Computed values

anatase TiO₂, Ti vacancy diffusion, -4 charge state by hybrid DFT (HSE06) (remark: not checked against measurements) => migration barrier for the shortest hop (3.05 Å) 2.00 eV